Compound; Space group; Case; Functional; Remark; min. optical phonon freq. at Γ (imag. as negative) [cm⁻¹]
orthorhombic MnNiIrPt; Pmmm, #47; on the lattice of VNiIrPt; DFT-HSE06; doubtful; 125.3